DFT results

Ba$_7$SrNi$_8$F$_{32}$ (P1, #1) by r²SCAN+U => E$_{form}$ -3.27 eV per atom
Tl$_9$CeTe$_6$ (I4/m, #87) by r²SCAN+rVV10 => electron DOS effective mass 0.33 mₑ, N$_C$ (300 K) 4.7e+18 cm^-3, spacing of the two lowest conduction bands in the spin channel of the CBM 0.29 eV, spin splitting between the conduction band edges 0.02 eV, density of states effective mass of holes 15 mₑ, effective density of states at the valence band edge at 300 K 1.5e+21 cm^-3
Ba$_2$GaGeN (001) surface (P2$_1$/m, #11), Ba-terminated, with Ge beneath by r²SCAN+rVV10 => vacuum work function 2.21 eV
Pt(001) on MgO(110) (rock salt structure) by r²SCAN+rVV10 with HSE06 band edges => n-type barrier height 3.65 eV
CaAlSiO$_4$F (C2/c, #15), p-type conduction by HSE06+SOC => thermoelectric power at 600 K and a carrier density of 1e+18 cm⁻³ 777 uV/K, thermoelectric power at 600 K and a carrier density of 1e+19 cm⁻³ 579 uV/K, thermoelectric power at 600 K and a carrier density of 1e+20 cm⁻³ 382 uV/K, thermoelectric power at 600 K and a carrier density of 1e+21 cm⁻³ 200 uV/K
hexagonal La2O3 (P-3m1), N on O's site next to a vacancy of O by PBE0 (remark: N_O–v_O(+7) has rearranged away from the named sites; N_O–v_O(+7) may not be converged; the host may rearrange around N_O(+5); N_O(+5) may not be converged; a level of N_O–v_O may be missing) => E$_{bind}$ (positive means attraction) for N$_\text{O}^{5+}$ + Vac$_\text{O}^{2+}$ → (N$_\text{O}$–Vac$_\text{O}$)$^{7+}$ -0.87 eV
BaCa$_2$Te$_3$ (10$\bar{1}$1) surface (P$\bar{3}$m1, #164), terminated by a half layer of Ba, with Te beneath by r²SCAN+rVV10 => scalar surface stress ½ Tr f (positive if tensile) 0.5 N/m
FeScO$_3$ (Pnma, #62) by r²SCAN => calculated E$_{gap}$ 1.49 eV
In4CaSrO8 (R3m) by r²SCAN => G 34.5 GPa, Young's modulus E 95.0 GPa, Poisson's ratio 0.38, volumetric mass density 5.78 g/cm^3, bulk modulus of elasticity 128 GPa, universal anisotropy 0.88
La$_2$Cu$_2$GeSn (P$\bar{6}$m2, #187) by GGA-PBEsol => bulk modulus 79 GPa
Au2F (P4/nmm) by r²SCAN => d$_{NN}$(Au–F) 2.14 Å
Th5Pb3 (P63/mcm) by r²SCAN => bulk modulus 74 GPa
HfZr$_9$Sn$_2$ (P4/mmm, #123) by r²SCAN => n(Sn 5p) per atom summed over filled states 3.1, centroid of the occupied Sn 5p PDOS (E$_F$ = 0) -2.91 eV
yttrium hypocarbide electride, [0001], [11$\bar{2}$0] shear strain component = +1.8% by revTPSS => mean density of states in a window of roughly ±0.2 eV centred on E$_F$ 0.909 states/eV per atom, Fermi-surface average of v$_F$ 2.073 10⁵ m/s
gallium monophosphide (GaP) (P6$_3$mc, #186) by r²SCAN => E$_{form}$ -0.52 eV per atom [measured: GaP (cubic, F-43m): formation enthalpy -102 kJ/mol]
2H-molybdenum sulfoselenide, N substitutional on Se (N$_\text{Se}$), in the growth limit that most favours this defect by r²SCAN+rVV10 with HSE06 band edges => E$_f$(q = 0, E$_F$ = E$_{VBM}$) 1.48 eV, E$_f$(q = -1, E$_F$ = E$_{VBM}$) 1.73 eV
Nd$_6$Pd$_{13}$Zn$_4$ (Im$\bar{3}$m, #229) by r²SCAN => interband contribution to ε$_2$ at 0.5 eV 48, interband contribution to ε$_2$ at 0.75 eV 52, interband contribution to ε$_2$ at 1 eV 37, interband contribution to ε$_2$ at 1.25 eV 30, interband contribution to ε$_2$ at 1.5 eV 24, interband contribution to ε$_2$ at 2 eV 16
C$_6$H$_9$ClN$_2$O$_6$S (P2$_1$, #4) by r²SCAN+rVV10 => G 10.6 GPa, Young's modulus E 27.5 GPa, Poisson's ratio 0.29, volumetric mass density 1.89 g/cm^3, bulk modulus of elasticity 21.3 GPa, universal anisotropy 0.55
CeUZn2Sb2O2 (P4mm) by r²SCAN => n(Sb 5p) per atom summed over filled states 4.3, centroid of the occupied Sb 5p PDOS (E$_F$ = 0) -3.41 eV, n(O 2p) per atom summed over filled states 4.7, centroid of the occupied O 2p PDOS (E$_F$ = 0) -5.52 eV
Zn$_4$B$_6$O$_{12}$Se (I$\bar{4}$3m, #217) by r²SCAN => elastic stiffness constant C$_{11}$ 293 GPa, elastic stiffness constant C$_{12}$ 140 GPa, elastic stiffness constant C$_{44}$ 98.5 GPa
BaCoZnGa$_2$ (P4/mmm, #123) by r²SCAN => plasma frequency 2.44 eV, rms electron group velocity at E$_F$ 4.00 ×10⁵ m/s, ρ$_{0λ}$ product 35.6 ×10⁻¹⁶ Ω m², ω$_p$,min 2.27 eV, highest plasma frequency ω$_p$ in any direction 2.52 eV, product of bulk resistivity and mean free path (ρ$_{0λ}$) along the optimal axis 33.7 ×10⁻¹⁶ Ω m²
C$_6$H$_4$BClF$_3$AsO$_2$ (C2/c, #15) by SevenNet-0+D3(BJ) (machine-learned potential) => lowest Γ-point phonon frequency excluding acoustic modes (imaginary reported as negative) 28.73 1/cm
potassium hexafluoroarsenate(V) (KAsF$_6$) (R$\bar{3}$m, #166), F vacancy defect (Vac$_\text{F}$) by DD-RSH-CAM => (0/+) donor level above the valence band 8.10 eV, donor ionization energy (0/+) 5.12 eV, acceptor ionization energy (−/0) 9.36 eV, (−/0) acceptor level below the conduction band 3.86 eV
Ni$_4$Cu$_7$Zn (P$\bar{1}$, #2) by r²SCAN => Ni 3d contribution to N(E$_F$) in states per eV per Ni atom 1.09, Cu 3d contribution to N(E$_F$) in states per eV per Cu atom 0.13, Zn 3d contribution to N(E$_F$) in states per eV per Zn atom 0.008